| Compound | Space group | System | Functional | Remark | Mean electron effective mass [m_e] | lab value |
|---|---|---|---|---|---|---|
| CdCu2S2Se2Si | Fmm2, orthorhombic | - | DFT-r2SCAN | - | 0.19 | - |
| ordered AuI0.25Cl0.75 | Cmm2, orthorhombic | - | r2SCAN+rVV10 | - | 0.96 | - |
| CdMg2Te4Zn | Pm, monoclinic | - | GLLB-SC | - | 0.14 | - |
| C8O4S2 | Pca21, orthorhombic | - | r2SCAN+D3(BJ) | - | 3.87 | - |
| Ca2PtO4 | Cmmm | at 6 GPa | DFT-r2SCAN | - | 1.16 | - |
| AgF2 | Cmce | - | r2SCAN+rVV10 | - | 1.90 | - |
| CeLa3Se8Tl4 | R-3m, rhombohedral | - | r2SCAN+rVV10 | - | 8.90 | - |
| AuBiCl6Na2 | P1, triclinic | - | r2SCAN+rVV10 | - | 1.30 | - |
| germanium-III | - | +1% biaxial strain in the (001) plane, other dimensions held | DFT-PBEsol | doubtful: the gap is so narrow that the bands may be inverted | 0.06 | unstrained Ge (Fd-3m): electron mass = 1.64 m_e (heavy electrons (larger of two masses)) |
| Br2COS | P21/c, monoclinic | - | r2SCAN+D3(BJ) | doubtful | 2.57 | - |
| C11H9ClN2O2 | P-1 | - | r2SCAN+rVV10 | - | 3.30 | - |
| BaFTe | C2/m, monoclinic | - | r2SCAN+rVV10 | - | 2.60 | - |
| BiOPSr4 | I4mm, tetragonal | - | r2SCAN+rVV10 | - | 0.30 | - |
| Al6As5Sb | P-4m2, tetragonal | - | r2SCAN+rVV10 | doubtful | 0.30 | - |
| Al2ClIS2 | Cm, monoclinic | - | r2SCAN+rVV10 | - | 0.56 | - |
| Cr2Li3Se6Ti | C2/m, monoclinic | - | DFT-r2SCAN | - | 1.70 | - |